Formula  Space group  System  observed  Method  Remark  Result
MAX-phase Ti2CGe  -  at 3 GPa  -  PBEsol  -  atomic volume 12.8 A^3/atom
tetragonal MgAu2Sn2  P-4m2, tetragonal  -  -  r2SCAN  -  computed Eg 0.00 eV
cubic Ca3PCl3  -  +3% isotropic strain within the (001) plane  -  PBEsol  -  computed direct gap Eg,dir 1.711 eV
AlSbO4  I41md  -  -  r2SCAN  -  K0 222 GPa
trigonal ordered Sc0.5Ga0.5N  P3m1, trigonal  lattice parameters set to ScInN2 values  -  PBE  -  computed direct gap Eg,dir 1.496 eV
Hf6FeSb2  P-62m  -  -  r2SCAN  -  transport spin polarization (negative if minority spins dominate) 41 %; smallest principal value of the plasma frequency tensor 1.56 eV; maximum plasma frequency over all directions 4.44 eV; resistivity × mean free path (ρλ) 20.6 10⁻¹⁶ Ω m²; ρ × λ (best axis) 9.2 10⁻¹⁶ Ω m²; worst-axis ρλ product 53.9 10⁻¹⁶ Ω m²
tetragonal (PCl4)(SeCl5)  P4/nmm, tetragonal  -  -  HSE06  -  computed smallest direct gap 1.53 eV
K3PdF5  P4/mbm  -  -  r²SCAN+rVV10  -  atomic volume 16.6 A^3/atom
cubic perovskite CsHgF3  Pm-3m, cubic  -  -  r2SCAN  -  computed Eg 1.23 eV
orthorhombic Ra2CdAs2  Ibam, orthorhombic  -  -  r²SCAN+rVV10  -  elastic shear modulus 17 GPa; E-modulus 44 GPa
zinc-blende CdSe  F-43m  +1.6% biaxial strain in the (111) plane  -  PBEsol  -  strain energy 3.396 meV/atom; average in-plane stress (σxx + σyy)/2 (tensile > 0) 1.340 GPa
monoclinic Na2CdS2  C2/c, monoclinic  -  -  r2SCAN  -  formation energy from the elements -1.09 eV/atom
cubic Cs2AgLuCl6  Fm-3m, cubic  -  -  r²SCAN+rVV10  -  net magnetic moment μ 0.00 μ_B/atom
geikielite (MgTiO3)  R-3  -  -  PBEsol  doubtful  orientationally averaged effective hole mass (harmonic average) 2.355 m₀
Nb2CGa MAX phase  P63/mmc  -  -  MACE-MPA-0 (machine-learned potential)  -  atomic volume 14.8 A^3/atom
zinc-blende cadmium sulfide  -  -2.25% isotropic strain within the (111) plane  unstrained CdS (zincblende, F-43m): band gap = 2.4 eV (300 K, direct)  GW (G0W0 from PBE)  -  computed Eg 1.90 eV
3R-tantalum carbosulfide  R-3m, rhombohedral  -  -  r²SCAN, from the optical spectrum  -  free-carrier plasma frequency ωp 4.23 eV
tetragonal Zn4Ni3O8  I4/mmm, tetragonal  -  -  r²SCAN+U  -  largest atom-resolved magnetic moment 1.67 μ_B; μ_0M_s 0.00 T; E(lowest non-FM order) − E(FM) -106 meV per magnetic atom
TiMnNiSb  P4/nmm  -  -  r²SCAN+rVV10  the magnetic order is undecided  largest atom-resolved magnetic moment 3.31 μ_B; μ_0M_s 0.42 T; modulus of the electron spin polarization P(EF) 29 %; E(lowest non-FM order) − E(FM) 2 meV per magnetic atom
tetragonal HfZr2TiN4  I-4m2, tetragonal  -  -  PBEsol  -  density of states within about 0.2 eV of the Fermi energy 0.360 states/eV per atom; G_VRH 167.6 GPa; Young's modulus E in the Hill approximation 418.1 GPa; c11 597.0 GPa; c12 114.9 GPa; c13 115.2 GPa
orthorhombic Ti2TaC3  Immm, orthorhombic  -  -  r2SCAN  -  resistivity ρ at 300 K 15.0 uOhm cm
tetragonal Ba2MnZn2As2O2  I4/mmm, tetragonal  -  -  r2SCAN  -  theoretical density 6.13 g/cc; cohesive energy 3.96 eV/atom; DOS(EF) 0.05 per eV per atom
rhombohedral MgSiS3  R-3, rhombohedral  -  -  LDA  -  computed direct gap Eg,dir 1.756 eV
cubic WNbMo2  Fm-3m, cubic  -  -  MACE-MPA-0 (machine-learned potential)  -  K0 317 GPa
As2Te2Se  R-3m  -  -  vdW-DF-cx  -  atomic volume 25.8 A^3/atom
orthorhombic Sc2AlInN4  Pmm2, orthorhombic  substitutional O on the N site (site 2 of 4), on 1 of 16 sublattice sites  -  LDA  -  computed largest spacing between adjacent energy levels near the Fermi level 1.220 eV; computed ε(lowest unoccupied) − ε(highest occupied) 0.000 eV
trigonal CuCl (copper(I) chloride)  P3_121, trigonal  temperature: 600, doping: 21  -  r²SCAN's bands with HSE06's correction to the gap (with spin-orbit coupling)  -  computed signed energy gap Eg including SOC (negative for overlapping bands) 3.58 eV
Ca2V3O5  P42  -  -  PBEsol  -  theoretical density 4.84 g/cc
hexagonal Li3As (lithium arsenide)  P6_3/mmc, hexagonal  lattice parameters set to Li3P values  -  PBEsol  -  orientationally averaged effective hole mass (harmonic average) 0.537 m₀
cubic strontium fluoride  Fm-3m, cubic  at 20 GPa  -  SCAN  -  electron effective mass 0.52 m₀
GaAs grown in a hydrogen ambient (10^−1 bar, 750 °C, anion share 0.5) with Be at a doping level of 10^16.4 cm⁻³ and given a post-growth anneal at 400 °C  -  -  -  Ours   (r²SCAN)  -  log10 hole carrier concentration (cm-3) 16.39; chemical-potential supersaturation -1.48 eV
rhombohedral ordered Cd0.5Zn0.5O  R3m, rhombohedral  (11-20) slab, thickness t = 8.4 Å  -  PBE  -  computed direct gap Eg,dir 0.801 eV